Computed values

crystal  symmetry  theory  result
B2 VRu  -  PBEsol  unit-cell volume 26.22 Å³; number of atoms in the cell 2
Ag₂HgGeS₂Se₂  Fmm2, orthorhombic  HSE12s  unit-cell volume 800.3 Å³; number of formula units Z 4
Sc₆Fe₂Sn  Immm, orthorhombic  PBE  unit-cell volume (Z = 4) 738.4 Å³
FePtAl  Cmcm, orthorhombic  r2SCAN  unit-cell volume (12 atoms) 163.8 Å³